At the DD-RSH-CAM level, S vacancy in Ba2GeS4 (Pnma) (remark: further charges may be stable; The perfect crystal gains by a distortion that a defect or a carrier set off in another calculation, so it is probably unstable at 0 K, and these numbers are for the undistorted form; From another starting structure this defect rearranged the whole cell, so a lower form exists, its energies are upper limits, and its levels may be wrong) shows a (2+/1+) defect level above the top of the valence band of 1.75 eV, a (2+/1+) defect level below the bottom of the conduction band of 2.33 eV, a (1+/0) defect level above the top of the valence band of 1.84 eV and a (1+/0) defect level below the bottom of the conduction band of 2.24 eV.
At the r2SCAN level, tetragonal PdCu3Au4 (P4/mmm) shows an intensity reflection coefficient at 450 nm of 53 %, an intensity reflection coefficient at 550 nm of 63 %, an intensity reflection coefficient at 633 nm of 69 % and an intensity reflection coefficient at 650 nm of 70 %.
According to r2SCAN, half-Heusler TmPtSb has an energy spacing of the two uppermost valence bands of 0.00 eV.
According to r2SCAN, cubic Ba2TlTaO6 (Fm-3m) ([001] axis strained by +1.6%, remaining dimensions unchanged) (remark: without LO-TO splitting) has a highest Γ-point phonon frequency of 790 cm⁻¹.